Simulation summary

Crystal	Symmetry	System	Functional	Remark	Result
VFe₃Zn₂O₈	C2/m	-	r²SCAN	-	average spin moment ms per V site including the moments it induces 1.71 μ_B
NiPt2PdSi4	Pm	-	WC	doubtful: it includes the strain energy of another functional's geometry	heat of formation -0.62 eV atom⁻¹
C₅H₁₂N₈O₈	I4̄	-	r²SCAN+rVV10	-	electron effective mass for density of states calculations 4.5 m₀; 300 K effective density of conduction-band states NC 2.4e+20 cm⁻³; energy separation to the next conduction band 0.15 eV; mh* 6.4 m₀; valence band DOS mass 10 m₀; Nv at 300 K 8.4e+20 cm⁻³
monoclinic ZrO₂	-	T/K = 300	r²SCAN	-	frequency at which the normalised accumulated lattice thermal conductivity reaches 50% 98 cm-1; frequency at which the normalised accumulated lattice thermal conductivity reaches 90% 283 cm-1